Simulation summary

At the r2SCAN+rVV10 level, BiAlO3 [Cm, no. 8] (remark: with spin-orbit coupling) shows a decomposition energy (negative if stable) of 44 meV per atom.
At the r2SCAN+rVV10 level, NaBi2InSe4 [R-3m] (remark: with spin-orbit coupling) shows a decomposition energy (negative if stable) of 60 meV per atom.
According to HSE06, Bi8In3Nb4SbO28 [P2/m, no. 10] (remark: with spin-orbit coupling) has a decomposition energy (negative if stable) of 101 meV per atom.
At the r²SCAN level, SnGe2Si [Pc, no. 7] (remark: with spin-orbit coupling) shows a decomposition energy (negative if stable) of 41 meV per atom.
At the r²SCAN level, Nb2VN3 [P-3m1, no. 164] shows a decomposition energy (negative if stable) of 45 meV per atom and a DOS at E_F of 0.29 per eV per atom.
At the r²SCAN level, TaFeAl2 [P1, no. 1] shows a decomposition energy (negative if stable) of 40 meV per atom.
According to r2SCAN+rVV10, CsPt4Cd2In5 [P4/nmm, no. 129] (remark: with spin-orbit coupling) has a decomposition energy (negative if stable) of 44 meV per atom.
At the r²SCAN level, Pt2GeAsS2 [P2_1, no. 4] (remark: with spin-orbit coupling) shows a decomposition energy (negative if stable) of 58 meV per atom.